DFT results

rhombohedral RbGdO$_2$ [#166], 155Gd Mössbauer spectrum by r2SCAN -> δ(Gd) relative to the SmPd$_3$ source 0.51 mm/s, quadrupole coupling eQV_zz at the Gd site 8.34 mm/s, V$_{zz}$(Gd) 18.9 ×10²¹ V/m², asymmetry parameter η of the Gd EFG tensor 0.00